According to PET-OMAD-S (machine-learned potential), MgAu2Al [#123] has a unit cell volume (4 atoms) of 65.95 Å³.

At the r2SCAN level, Cu6MgOF11 [#1] shows a unit cell volume (19 atoms) of 231.4 Å³ and a volume per atom of 12.18 Å³.

According to r2SCAN, CaGe(BO3)2 [#148] has a unit cell volume (hexagonal axes, 30 atoms) of 300.0 Å³.

According to PBE, Al3BiAs2O12 [#5] has a unit cell volume of 550.8 Å³, a number of formula units Z of 2 and a volume per atom of 15.30 Å³.

At the r²SCAN+D4 level, Ga2TeSe [#187] shows a unit cell volume of 220.0 Å³ and a number of atoms in the cell of 8.

At the r²SCAN+rVV10 level, KAlPH [#156] shows a unit cell volume (Z = 1) of 79.40 Å³.

At the SevenNet-0 (machine-learned potential) level, Cs2TlH3F6 [#12] shows a unit cell volume of 550.8 Å³ and a number of formula units Z of 2.

According to SevenNet-0 (machine-learned potential), TiSnSi2O8 [#59] has a unit cell volume of 235.5 Å³ and a number of atoms in the cell of 24.

According to r²SCAN+rVV10, Pb2Sc5Ti2N6 [#194] has a unit cell volume (Z = 2) of 403.5 Å³.

At the r²SCAN+rVV10 level, RbCaYBr6 [P-31c] shows a unit cell volume of 670.7 Å³ and a number of atoms in the cell of 18.

At the MACE-MPA-0 (machine-learned potential) level, InGa4Sb5 [#82] shows a unit cell volume of 619.5 Å³ and a number of formula units Z of 2.

According to PET-OMAD-S (machine-learned potential), CaSe2 [#15] has a unit cell volume of 296.2 Å³ and a number of atoms in the cell of 12.

At the r²SCAN+rVV10 level, K3NaMg6Sn2O12 [#12] shows a unit cell volume of 550.6 Å³ and a number of formula units Z of 2.

At the PBEsol level, Al7P6Sb [#160] shows a unit cell volume (hexagonal axes) of 904.2 Å³, a number of atoms in the cell of 42 and a volume per atom of 21.53 Å³.

According to TM, Sr3Ga2S6 [I4/mmm] has a unit cell volume (22 atoms) of 518.5 Å³.

At the AM05 level, potassium palladium(II) chloride [#123] shows a unit cell volume (7 atoms) of 200.7 Å³.